DFT results

Q: What does HSE06 give for LaPtCu2 [R3m]?
A: The conventional cell volume (hexagonal axes) is 237.5 Å³, the number of formula units Z is 3 and the volume per atom is 19.79 Å³.

Q: What does HISS give for TaGeP [P4/nmm]?
A: The conventional cell volume (Z = 2) is 93.59 Å³ and the volume per atom is 15.60 Å³.